DFT results

GaS/SiH van der Waals heterostructure | r²SCAN+rVV10 with HSE06 band edges | electron barrier from SiH into GaS: -0.872 eV
Bi4Ca4O8IBr3 (Cm), -1% biaxial strain in the (010) plane | DFT (PBEsol) | cell volume per atom: 20 A^3/atom
K2S2O5 (P2_1/m) | r2SCAN meta-GGA | shear modulus: 11.5 GPa | Young's modulus: 29.5 GPa | Poisson's ratio: 0.28 | mass per unit volume: 2.34 g/cm³ | bulk modulus under hydrostatic loading: 20.9 GPa | universal anisotropic index: 1.7 [observed: density 2.34 g/cm³ (K0_1 type)]
Ag4Lu (I4/m) | r2SCAN meta-GGA | single-crystal elastic constant C11: 128 GPa | single-crystal elastic constant C12: 75.6 GPa | single-crystal elastic constant C13: 89.4 GPa | single-crystal elastic constant C33: 119 GPa | single-crystal elastic constant C44: 57.0 GPa | single-crystal elastic constant C66: 41.8 GPa
FePd5P (P4/mmm) | r2SCAN meta-GGA | bare plasma frequency ωpl: 2.89 eV | RMS Fermi velocity: 4.32 ×10⁵ m/s | product of resistivity and mean free path: 27.7 ×10⁻¹⁶ Ω m² | ωp,min: 2.43 eV | maximum plasma energy ħω_p: 3.09 eV | resistivity × MFP along the best axis: 22.8 ×10⁻¹⁶ Ω m²
barium azide (BaN6) (Fddd) | PET-MAD-S 1.6 (machine-learned potential) | lowest zone-center optical phonon frequency (negative if imaginary): 53.52 1/cm
NiSi2 on Cd2SeTe(110) | r2SCAN meta-GGA | interfacial energy γ: 1.02 J/m²
Hf3LaN4 (P6_3/mmc) | r2SCAN meta-GGA | mass per unit volume: 11.73 g/cm³ | decomposition energy ΔEd (compound minus competing phases): 43 meV per atom | cohesive energy of the solid: 7.09 eV per atom | DOS(EF): 0.30 per eV per atom
monoclinic praseodymium aluminum borate(001) surface, terminated by O over O and B, from the bulk band edges | HSE06 hybrid DFT (remark: 4f levels left out) | E_vac − E_CBM: 1.4 eV
Be2SiSe4 (I-42m), bands: hse06, direction: fastest, kelvin: 300, field: 100, length: 50 | ensemble Monte Carlo (on r²SCAN's valleys corrected by HSE06) | electron vd,max: 1.05 10⁷ cm/s | E-field to attain 90% of max. electron velocity: 140 kV/cm | electron drift velocity reduction from E_peak to 2E_peak: 16 % | electron vd (100 kV/cm): 0.83 10⁷ cm/s | average electron energy at 100 kV/cm: 0.069 eV | average electron transit velocity for the first 50 nm traveled in a 100 kV/cm field: 0.79 10⁷ cm/s
tribarium silicate (Ba3SiO5) (P-43m) | r²SCAN shifted to the HSE06 gap | long-wavelength limit of the optical refractive index n∞: 1.79 | electronic dielectric constant: 3.21 | n(589 nm): 1.82 | Abbe number Vd: 43 | direct optical absorption onset E_onset at 1 μm⁻¹: 5.02 eV | theoretical blueshift of the absorption onset from the bandgap: 0.60 eV
PdCrAs (Pnma) | r2SCAN meta-GGA | magnetisation μ0M: 0.79 T | spin polarisation P(EF): 3 %
Pt2FeTi (P4/mmm) | r2SCAN meta-GGA (remark: doubtful) | a-axis lattice constant: 3.870 Å | c: 3.835 Å
Ba2MnNbO6 (C2/c), at 300 K | r²SCAN+U | lattice thermal conductivity: 5.6 W/m·K | κL (isotopically pure): 5.6 W/m·K | lattice thermal conductivity of a polycrystal with 100 nm grains: 3.6 W/m·K | lattice thermal diffusivity (D_lat): 2.2 mm²/s | isochoric heat capacity per unit volume: 2.52 MJ/(m³ K) | heat-capacity-weighted anharmonic linewidth-to-frequency ratio in percent: 1.9
AlNa3P2 (Ibam) | r2SCAN meta-GGA | αe: 1.72 | binding energy of the electron polaron: 47 meV | polaron-renormalized electron effective mass: 0.69 mₑ | average longitudinal optical (LO) phonon energy: 27 meV
MgTl3K3Br8 (R-3m) | r²SCAN+rVV10 | electric field gradient Vzz at K: 1.20 ×10²¹ V/m² | potassium electric field gradient (EFG) asymmetry parameter: 0.54 | modulus of the potassium nuclear quadrupole coupling e²Qq/h: 1.75 MHz | highest-frequency K NQR line: 0.916 MHz | electric field gradient Vzz at Tl: 6.54 ×10²¹ V/m² | thallium electric field gradient (EFG) asymmetry parameter: 0.63
crocoite (lead chromate) | r2SCAN meta-GGA | max. polar LO freq.: 986 1/cm
GaRuLa (P4/nmm) | r2SCAN meta-GGA | number of 4s electrons per gallium atom in filled states: 1.2 | EF-referenced center of mass of the occupied Ga 4s partial DOS: -6.57 eV | number of 4p electrons per gallium atom in filled states: 2.0 | EF-referenced center of mass of the occupied Ga 4p partial DOS: -2.33 eV
GaIr2Ca2 (C2/c) | r2SCAN meta-GGA | Fermi-level density of states: 0.52 per eV per atom
YbCdGe (P-62m) | r2SCAN meta-GGA | single-crystal elastic constant C11: 112 GPa | single-crystal elastic constant C12: 35.8 GPa | single-crystal elastic constant C13: 39.4 GPa | single-crystal elastic constant C33: 110 GPa | single-crystal elastic constant C44: 46.0 GPa
Nb2Mg2O7 (P-1) | r2SCAN meta-GGA (remark: without LO-TO splitting) | maximum zone-center phonon frequency (no LO-TO splitting): 924 1/cm
TaNiGe (Pnma) | the Boltzmann equation for a metal (r²SCAN, scaled by Ziman's formula, with PBEsol's spin-orbit correction) | ρph(77 K) from Ziman's formula (r2SCAN, with any SOC correction): 10.56 μΩ-cm
Cs2PdPt2S4 (Fmmm) | r²SCAN+rVV10 | modulus of the sulfur nuclear quadrupole coupling e²Qq/h: 5.33 MHz | highest-frequency S NQR line: 2.93 MHz
FrFe2S3 (Cmcm) | r²SCAN+rVV10 | conduction-band effective mass: 18.00 mₑ
SnTe2 (P63mc), +3% uniaxial strain along [0001] | HSE06+D3(BJ) | theoretical band gap: 0.0 eV
InLiK2F6 (Fm-3m) | r2SCAN meta-GGA | energy separation between the two highest valence bands: 0.00 eV
InZn2CuSe4 (I-42m) | HSE06 hybrid DFT | cell volume per atom: 24 A^3/atom
SrCuScTe3 (Pnma), temperature: 300 | r2SCAN meta-GGA | r2SCAN-BTE phonon thermal conductivity at 300 K, maximised over all directions: 2.21 W/m·K | κL (avg., isotopically pure, 300 K, r2SCAN-BTE): 1.36 W/m·K | relative weight of four-phonon processes in the scattering of heat-conducting phonons at 300 K (r2SCAN Boltzmann transport): 11.8 % | phonon mean free path at which the normalized cumulative κL reaches 0.5 (BTE with r2SCAN, T = 300 K): 11.3 nm | κL along a at 300 K (BTE, r2SCAN): 1.00 W/m·K | κph(300 K) parallel to b from the Peierls–Boltzmann equation at the r²SCAN level: 2.21 W/m·K
RhPt2Zn (Cmmm), Fe substituting for Rh, 1 in 8 | r2SCAN meta-GGA | a-axis lattice constant: 5.528 Å | b-axis length: 7.537 Å | c: 2.752 Å | doped-site bond distance d_avg, averaged over the 12 nearest neighbours: 2.718 Å | ΔV/V (per-atom volumes): -0.136 %
NiRh2Pd2 (Cm) | optPBE-vdW | theoretical band gap: 0.0 eV
amorphous 90.5In2O3-9.5GeO2 (mol%) | r²SCAN+rVV10 (remark: a learned potential made the glass) | dens.: 6.78 g/cm³
BaCu2BS4 (I-42m) | r2SCAN meta-GGA | shear modulus: 29.5 GPa | Young's modulus: 78.3 GPa | Poisson's ratio: 0.32 | mass per unit volume: 4.47 g/cm³ | bulk modulus under hydrostatic loading: 71.8 GPa | universal anisotropic index: 0.75